Compound, Symmetry, System, Theory, Result
Bi1.267As0.733Te3, R-3m, random alloy, HSE06, "gap from the valence-band maximum to the conduction-band edge at zone-boundary k = (0.5, 0, 0.5) 1.07 eV; E_c(k ≈ (0.13, 0.13, 0)) − E_VBM 1.10 eV"
YxSc1−xVO4 (x = 0.75), #88, random substitutional alloy, HSE06, "E_c(k ≈ (0.01, 0.27, 1)) − E_VBM 4.51 eV"
Cu2CdGeTe1.5Se2.5, I-42m, random alloy, HSE06, "gap from the valence-band maximum to the conduction-band edge at zone-boundary k = (0.5, 0.5, 0) 1.02 eV"
Cu2CdSnTe2.5S1.5, #121, random substitutional alloy, HSE06, "gap from the valence-band maximum to the conduction-band edge at zone-boundary k = (0.5, 0.5, 0) 0.99 eV"